When TbBS3 (space group Pna21) (at 600 K) is calculated with DFT-r2SCAN, the κL along a in a single 100 nm grain is 0.94 W/mK, the phonon thermal conductivity in the b direction inside one 100 nm grain is 0.80 W/mK and the c-axis κph within one 100 nm crystallite is 1.0 W/mK.

We ran DFT-r2SCAN on Al12CaSi4O27 (space group P-3) (at 600 K) and found that its κL along a in a single 100 nm grain is 4.5 W/mK, its phonon thermal conductivity in the b direction inside one 100 nm grain is 4.5 W/mK and its c-axis κph within one 100 nm crystallite is 4.2 W/mK.

When GaInZnSe2S2 (space group C2) (at 600 K) is calculated with DFT-r2SCAN, the κL along a in a single 100 nm grain is 1.9 W/mK, the phonon thermal conductivity in the b direction inside one 100 nm grain is 2.6 W/mK and the c-axis κph within one 100 nm crystallite is 2.0 W/mK.

When Ca3SeO6 (space group R-3) (at 300 K) is calculated with DFT-r2SCAN, the κL along a in a single 100 nm grain is 5.7 W/mK, the phonon thermal conductivity in the b direction inside one 100 nm grain is 5.7 W/mK and the c-axis κph within one 100 nm crystallite is 4.9 W/mK.

We ran r2SCAN+U on cobalt(II) metaphosphate (CoP2O6) (space group C2/c) (at 300 K) and found that its κL along a in a single 100 nm grain is 2.7 W/mK, its phonon thermal conductivity in the b direction inside one 100 nm grain is 2.6 W/mK and its c-axis κph within one 100 nm crystallite is 7.7 W/mK.

We ran r2SCAN+U on MnCoSeO6 (space group C2/c) (at 300 K) and found that its κL along a in a single 100 nm grain is 13 W/mK, its phonon thermal conductivity in the b direction inside one 100 nm grain is 14 W/mK and its c-axis κph within one 100 nm crystallite is 6.8 W/mK.

When Cu3(OH)2F4 (space group P21/c) (at 300 K) is calculated with DFT-r2SCAN, the κL along a in a single 100 nm grain is 2.3 W/mK, the phonon thermal conductivity in the b direction inside one 100 nm grain is 1.8 W/mK and the c-axis κph within one 100 nm crystallite is 3.2 W/mK.

We ran DFT-r2SCAN on MgBa4Si2N6 (space group Fddd) (at 300 K) and found that its κL along a in a single 100 nm grain is 4.8 W/mK, its phonon thermal conductivity in the b direction inside one 100 nm grain is 1.2 W/mK and its c-axis κph within one 100 nm crystallite is 1.4 W/mK.

When Ho2BaO4 (space group Pnma) (at 600 K) is calculated with DFT-r2SCAN, the κL along a in a single 100 nm grain is 1.9 W/mK, the phonon thermal conductivity in the b direction inside one 100 nm grain is 4.0 W/mK and the c-axis κph within one 100 nm crystallite is 1.8 W/mK.

When Cd2SeS (space group P-4m2) (at 300 K) is calculated with r2SCAN+rVV10, the κL along a in a single 100 nm grain is 3.4 W/mK, the phonon thermal conductivity in the b direction inside one 100 nm grain is 3.4 W/mK and the c-axis κph within one 100 nm crystallite is 2.9 W/mK.

We ran r2SCAN+U on U2NiO6 (space group P321) (at 600 K) and found that its κL along a in a single 100 nm grain is 2.1 W/mK, its phonon thermal conductivity in the b direction inside one 100 nm grain is 2.1 W/mK and its c-axis κph within one 100 nm crystallite is 3.0 W/mK.

We ran r2SCAN+rVV10 on GdBaCl5 (space group C2/c) (at 300 K) and found that its κL along a in a single 100 nm grain is 0.93 W/mK, its phonon thermal conductivity in the b direction inside one 100 nm grain is 0.60 W/mK and its c-axis κph within one 100 nm crystallite is 0.90 W/mK.

We ran DFT-r2SCAN on Al3Sr3N5 (space group P-1) (at 300 K) and found that its κL along a in a single 100 nm grain is 3.3 W/mK, its phonon thermal conductivity in the b direction inside one 100 nm grain is 3.0 W/mK and its c-axis κph within one 100 nm crystallite is 3.5 W/mK.

When Zr4Sr4O11 (space group P1) (at 300 K) is calculated with DFT-r2SCAN, the κL along a in a single 100 nm grain is 1.9 W/mK, the phonon thermal conductivity in the b direction inside one 100 nm grain is 1.8 W/mK and the c-axis κph within one 100 nm crystallite is 1.9 W/mK.

We ran DFT-r2SCAN on zircon-type terbium orthovanadate (at 300 K) and found that its κL along a in a single 100 nm grain is 5.2 W/mK, its phonon thermal conductivity in the b direction inside one 100 nm grain is 5.2 W/mK and its c-axis κph within one 100 nm crystallite is 6.8 W/mK.

We ran r2SCAN+rVV10 on Ca5Bi3F (space group I4/mcm) (at 600 K) and found that its κL along a in a single 100 nm grain is 0.51 W/mK, its phonon thermal conductivity in the b direction inside one 100 nm grain is 0.51 W/mK and its c-axis κph within one 100 nm crystallite is 0.55 W/mK.

When chalcopyrite-type NaPN2 (at 600 K) is calculated with DFT-r2SCAN, the κL along a in a single 100 nm grain is 6.6 W/mK, the phonon thermal conductivity in the b direction inside one 100 nm grain is 6.6 W/mK and the c-axis κph within one 100 nm crystallite is 5.4 W/mK.

We ran DFT-r2SCAN on GaAsO4 (space group I41md) (at 300 K) and found that its κL along a in a single 100 nm grain is 7.9 W/mK, its phonon thermal conductivity in the b direction inside one 100 nm grain is 7.9 W/mK and its c-axis κph within one 100 nm crystallite is 12 W/mK.

When MoWTeSe3 (space group P-6m2) (at 300 K) is calculated with r2SCAN+rVV10, the κL along a in a single 100 nm grain is 19 W/mK, the phonon thermal conductivity in the b direction inside one 100 nm grain is 19 W/mK and the c-axis κph within one 100 nm crystallite is 0.40 W/mK.

When Cs2BaThS4 (space group P2/m) (at 300 K) is calculated with r2SCAN+rVV10, the κL along a in a single 100 nm grain is 1.3 W/mK, the phonon thermal conductivity in the b direction inside one 100 nm grain is 1.9 W/mK and the c-axis κph within one 100 nm crystallite is 0.99 W/mK.

When Tb2S3 (space group Pnma) (at 300 K) is calculated with DFT-r2SCAN, the κL along a in a single 100 nm grain is 2.1 W/mK, the phonon thermal conductivity in the b direction inside one 100 nm grain is 3.3 W/mK and the c-axis κph within one 100 nm crystallite is 2.0 W/mK.

When SmK2P2S7 (space group C2) (at 300 K) is calculated with r2SCAN+rVV10, the κL along a in a single 100 nm grain is 0.61 W/mK, the phonon thermal conductivity in the b direction inside one 100 nm grain is 0.59 W/mK and the c-axis κph within one 100 nm crystallite is 0.35 W/mK.

We ran DFT-r2SCAN on Ti2Zn2SrO7 (space group Imm2) (at 300 K) and found that its κL along a in a single 100 nm grain is 5.5 W/mK, its phonon thermal conductivity in the b direction inside one 100 nm grain is 3.1 W/mK and its c-axis κph within one 100 nm crystallite is 3.6 W/mK.

We ran r2SCAN+rVV10 on BiRbS2 (space group R-3m) (at 300 K) and found that its κL along a in a single 100 nm grain is 1.5 W/mK, its phonon thermal conductivity in the b direction inside one 100 nm grain is 1.5 W/mK and its c-axis κph within one 100 nm crystallite is 1.0 W/mK.